First-principles data

γ′-trinickel aluminide [Pm-3m] by RPBE -> unit-cell volume 46.60 Å³, number of formula units Z 1
BaSrB2O5 [P4/nbm] by r2SCAN meta-GGA -> unit-cell volume 227.7 Å³, number of atoms in the cell 18, volume per atom 12.65 Å³